First-principles data

Task: estimate the r2SCAN result for Sr9Cu2Zn4O14 (space group C2/m).
Answer: average self-force constant of Sr 121 N/m, average self-force constant of Cu 212 N/m, average self-force constant of Zn 183 N/m and average self-force constant of O 143 N/m

Q: What does r²SCAN+rVV10 give for ordered MgTe0.8S0.2 (space group P3m1, #156)?
A: The average self-force constant of Mg is 84 N/m, the average self-force constant of Te is 99 N/m and the average self-force constant of S is 87 N/m.

Q: What does r2SCAN give for Sc4Zr3O12 (space group P-1)?
A: The average self-force constant of Sc is 234 N/m, the average self-force constant of Zr is 352 N/m and the average self-force constant of O is 202 N/m.

Task: estimate the r2SCAN result for BiGaPt2Zr2 (space group I-42d, #122).
Answer: average self-force constant of Zr 185 N/m, average self-force constant of Pt 177 N/m, average self-force constant of Ga 104 N/m and average self-force constant of Bi 172 N/m